1. HfTiGe2O8 (I-4, tetragonal), +1.6% (001) biaxial strain, out-of-plane dimension fixed: hybrid DFT (HSE06) calculated band gap 4.08 eV
2. ZrFe4Ir (F-43m, cubic): DFT (r2SCAN) states at Fermi level with spin-orbit coupling 0.74 per eV per atom, cohesive energy with spin-orbit coupling 5.30 eV/atom
3. Ir(001)/ZrO2(−111) (baddeleyite type): r2SCAN+rVV10 spacing 1.53 Å
4. Tb3Al (Pm-3m, cubic): DFT (r2SCAN) interband ε2 (3 eV) 9.1, interband ε2 (5 eV) 6.1
5. Sr3Ir on amorphous Al2O3: DFT (r2SCAN) (remark: a learned potential made the glass; this method failed a lab check: effective work function on HfO₂) effective work function 3.262 eV
6. Pnnm FeP2(010) on P63mc CdSe(10-10): r2SCAN+rVV10 with HSE06 band edges valence offset (film less substrate) 0.22 eV, conduction offset (film less substrate) 0.38 eV
7. Cu2Ge2AsP3 (C2), at 300 K: DFT (r2SCAN) cubic forces at classical thermal displacements percent of harmonic 20, four phonon percent of heat carrying phonons scattering 9, tunnelling percent of conductivity 1
8. Ba3Au3Zn8 (C2/m, monoclinic): DFT (r2SCAN) unscreened plasma energy of free electrons 3.60 eV, least unscreened plasma energy over polarisations 2.24 eV, lowest plasmon 9.33 eV, plasmonic quality −ε1/ε2 at 633 nm 0.65, sunlight absorbed by an opaque piece 34 %, daylight through a 10 nm film 31 %